Simulation summary

Within r²SCAN+rVV10, Ba8As4Br3Cl (R-3m) is found to have an in-plane (ab) electron effective mass of 0.48 m_0 and a me* along c of 0.45 m_0.
LaNbO4 (I41/a) was studied in r2SCAN, where its in-plane (ab) electron effective mass equals 2.5 m_0 and its me* along c equals 20 m_0.
mercury(II) iodide nitrate (Pnma) was studied in r²SCAN+rVV10, where its me*[010] equals 0.97 m_0, its me* along a equals 1.0 m_0 and its me* along c equals 1.3 m_0.
Np2MgBa3O9 (P-3m1) was studied in r2SCAN, where its in-plane (ab) electron effective mass equals 3.7 m_0 and its me* along c equals 30 m_0.
Within r²SCAN+rVV10, C11H10N2O2S2 (P-1) is found to have a me* (10° from [11−1]) of 2.0 m_0, a me* (12° from [1−10]) of 7.9 m_0 and a me* (17° from [011]) of 9.3 m_0.
Within r²SCAN+rVV10, C7H11NO4 (P21) is found to have a me* (3° from [101]) of 3.1 m_0, a me*[010] of 7.4 m_0 and a me* (6° from [10−1]) of 30 m_0.
Within r²SCAN+rVV10, C22H18O6 (C2) is found to have a me*[010] of 9.8 m_0 and a me* along c of 11 m_0.
Within r²SCAN+rVV10, NaSeO2 (P2/c) is found to have a me* (3° from [101]) of 0.36 m_0, an electron effective mass along [10−1] of 8.0 m_0 and a me*[010] of 14 m_0.
Within r²SCAN+rVV10, Al2AgNaTe4 (I-4) is found to have an in-plane (ab) electron effective mass of 0.18 m_0 and a me* along c of 0.22 m_0.
Na4ScSbO6 (C2) was studied in r2SCAN, where its electron effective mass in a direction tilted 10 degrees from the a axis equals 0.44 m_0, its me*[010] equals 0.45 m_0 and its electron effective mass in a direction tilted 10 degrees from the perpendicular to the ab plane equals 0.63 m_0.
AlTlO2 (R32) was studied in r2SCAN, where its in-plane (ab) electron effective mass equals 0.43 m_0 and its me* along c equals 4.6 m_0.
Within r2SCAN, PdZnF6 (R-3) is found to have an in-plane (ab) electron effective mass of 4.8 m_0 and a me* along c of 2.3 m_0.